Computed values

With HSE06, we obtain for diffusion of interstitial manganese in SiC (space group F-43m) (3C, q = +2, unpaired electrons: 5) a three-dimensional migration energy of 2.53 eV.
Calculations on diffusion of interstitial zirconium in cadmium telluride (CdTe) (space group F-43m) (zinc-blende, q = +4) with HSE06 yield a three-dimensional migration energy of 1.66 eV.
Calculations on the fluorine–vacancy pair moving on the oxygen sublattice in GeO2 (space group P4_2/mnm) (rutile, q = +1) with HSE06 yield a three-dimensional migration energy of 3.77 eV and an energy of the highest saddle point for an impurity jump of 3.68 eV.
With HSE06, we obtain for diffusion of interstitial nitrogen in tungsten selenide (WSe2) (space group P6_3/mmc) (bulk 2H, q = -1) a 2D migration barrier in the (0 0 1) plane of 2.61 eV.
Calculations on copper vacancy hopping in kesterite-type Cu2ZnGeTe4 (path: the easiest) with r2SCAN+rVV10 on a learned potential's paths yield a migration energy of 0.99 eV.
Calculations on diffusion of interstitial oxygen in gallium arsenide (GaAs) (zinc-blende, q = 0) with r2SCAN yield a three-dimensional diffusion barrier of 1.64 eV.
With RPA+ on r2SCAN's orbitals, we obtain for diffusion of interstitial beryllium in aluminum arsenide (AlAs) (zinc-blende, q = +2) a three-dimensional diffusion barrier of 1.01 eV.
Calculations on diffusion of interstitial nitrogen in BAs (zinc-blende, q = +1) with r2SCAN (remark: this method missed its lab check) yield a three-dimensional diffusion barrier of 1.45 eV.